Simulation summary

Ba₇OSb₄ (C2/m, No. 12), 121Sb Mössbauer parameters by r2SCAN+rVV10 → mean isomer shift δ with respect to InSb 1.16 mm/s
Ba₂CaSb₂ (P2₁/c, No. 14), 121Sb Mössbauer parameters by r2SCAN+rVV10 → mean isomer shift δ with respect to InSb 1.25 mm/s
YSb3Se6 (P21/m), 121Sb Mössbauer spectrum by r2SCAN+rVV10 → mean isomer shift δ with respect to InSb -5.87 mm/s
BaCs₂PbSb₂ (Pmc2₁, No. 26), 121Sb Mössbauer parameters by r2SCAN+rVV10 → mean isomer shift δ with respect to InSb 0.27 mm/s
Rh₅Sb₃Y₂ (Cmc2₁, No. 36), 121Sb Mössbauer parameters by r2SCAN → mean isomer shift δ with respect to InSb 2.52 mm/s
NaLi2Sb3S6 (C2/m), 121Sb Mössbauer spectrum by r2SCAN → mean isomer shift δ with respect to InSb -8.35 mm/s
NiRu₃Sb₁₂ (R3̄, No. 148), 121Sb Mössbauer parameters by r2SCAN+rVV10 → mean isomer shift δ with respect to InSb -0.61 mm/s
Ca₂La₄N₂Sb₃ (I4/mmm, No. 139), 121Sb Mössbauer parameters by r2SCAN+rVV10 → mean isomer shift δ with respect to InSb 1.45 mm/s
Ni₂Sb₂ScY (Pm, No. 6), 121Sb Mössbauer parameters by r2SCAN → mean isomer shift δ with respect to InSb 2.30 mm/s
Mn₃Pr₂S₁₂Sb₄ (P1̄, No. 2), 121Sb Mössbauer parameters by r2SCAN → mean isomer shift δ with respect to InSb -6.44 mm/s